First-principles data

## RbLiPb2S3 (Cm)
PET-MAD-S 1.6 (machine-learned potential) results
remark: doubtful: it relaxed to a cell whose proportions differ from the given one's by over 8%
cell volume: 424.6 Å³
number of formula units Z: 2
volume per atom: 30.33 Å³

## Y4N2S2Se (C2/m)
r²SCAN results
cell volume (18 atoms): 393.7 Å³

## lanthanum disulfide (#71)
HSE results
cell volume: 317.2 Å³
number of formula units Z: 4
volume per atom: 26.44 Å³

## Cs₃Ga₃SbAs₂H₃ (#146)
r²SCAN results
cell volume (hexagonal axes): 927.6 Å³
number of atoms in the cell: 36
volume per atom: 25.77 Å³

## In₃AlAsSb₃ (#38)
HSE12s results
cell volume (16 atoms): 508.5 Å³

## Ta2NbGa2 (P4/mbm)
r²SCAN results
cell volume (Z = 2): 165.4 Å³

## NbPt₃ (#123)
optB88-vdW results
cell volume: 64.48 Å³
number of atoms in the cell: 4

## gallium phosphide
LAK results
cell volume (8 atoms): 168.1 Å³

## AgCu₂Ga₃O₆ (#12)
HSE results
cell volume (24 atoms): 272.2 Å³

## SiAs4Se8 (F-43m)
r2SCAN+rVV10 results
cell volume (52 atoms): 1299 Å³
volume per atom: 24.98 Å³

## CoNi₅ (#123)
MEAM (force field) results
cell volume: 65.68 Å³
number of atoms in the cell: 6

## LuAl3O6 (Pna21)
r²SCAN results
cell volume: 403.6 Å³
number of formula units Z: 4

## Hf₃RuN₄ (#166)
GGA-PBE results
cell volume (hexagonal axes): 268.4 Å³
number of atoms in the cell: 24

## GeC (R-3m)
PBEsol+D3(BJ) results
cell volume (hexagonal axes, Z = 6): 145.5 Å³

## LaZrNO2 (Pmma)
r²SCAN results
cell volume (Z = 2): 144.4 Å³
volume per atom: 14.44 Å³

## SnSi₂CGe₂ (#156)
DFT-LDA results
cell volume (Z = 1): 112.1 Å³
volume per atom: 18.68 Å³

## SrMn2F6 (Pnma)
r2SCAN+U results
cell volume: 517.3 Å³
number of atoms in the cell: 36

## Sn₄PbSiN₂ (#10)
HSE results
cell volume (8 atoms): 158.1 Å³

## La₂PtPb₃ (#44)
PET-OMAD-S (machine-learned potential) results
cell volume: 356.2 Å³
number of atoms in the cell: 12
volume per atom: 29.68 Å³

## La₃Rh₄Si₄ (#71)
BEEF-vdW results
cell volume: 437.5 Å³
number of formula units Z: 2

## NH4CsI2 (I41/amd)
r2SCAN+rVV10 results
cell volume (Z = 4): 826.9 Å³

## Ba₂Lu₂O₄Te (#14)
GGA-PBE results
cell volume: 403.6 Å³
number of formula units Z: 2

## CsCuO (#139)
r²SCAN results
cell volume (24 atoms): 588.0 Å³

## zinc-blende tin carbide
PET-OMAD-S (machine-learned potential) results
cell volume (8 atoms): 127.5 Å³